Simulation summary

Cr on Si(110) | r2SCAN with HSE06 band edges | ΦBn: 0.459 eV | ΦBp: 0.660 eV [experiment: Cr on Si: Schottky barrier for electrons 0.61 eV (thick diode, I-V), Schottky barrier for holes 0.5 eV (300 K)]
cubic HfN(100)/cubic La2O3(110) interface | r2SCAN+rVV10 with HSE06 band edges (remark: this method failed a lab check: a barrier's change between two metals on one substrate) | ΦBn: 0.51 eV | ΦBp: 4.40 eV
P6422 TaSi2(0001) on P-3m1 PtS2(0001) | r2SCAN+rVV10 with HSE06 band edges (remark: this method failed a lab check: a barrier's change between two metals on one substrate) | ΦBn: 0.664 eV | ΦBp: 0.536 eV
La2Ni3 on BP(110) | r2SCAN with HSE06 band edges (remark: this method failed its lab check) | ΦBn: 1.31 eV | ΦBp: 0.64 eV
cubic Pd3Sn(111)/monoclinic Te2O5(001) interface | r2SCAN+rVV10 with HSE06 band edges (remark: this method failed a lab check: a barrier's change between two metals on one substrate) | ΦBn: 0.65 eV | ΦBp: 2.69 eV
interfacial carbon impurity on silicon lattice sites, NiSi(001) on Si(001), 1.12 × 10¹⁴ atoms per square centimeter | HSE06 hybrid DFT (remark: another sort of site lies lower; an idealized interface; the same calculation in r2SCAN failed its lab check) | electron injection barrier at the contact: 0.85 eV | valence-band Schottky barrier: 0.30 eV
VPt3 on InAlP2(001) | r2SCAN with HSE06 band edges (remark: this method failed its lab check) | ΦBn: 1.15 eV | ΦBp: 1.08 eV
Fm-3m Au(100) on Fm-3m SnF3(100) | r2SCAN+rVV10 with HSE06 band edges (remark: this method failed a lab check: a barrier's change between two metals on one substrate) | ΦBn: 1.37 eV | ΦBp: 2.60 eV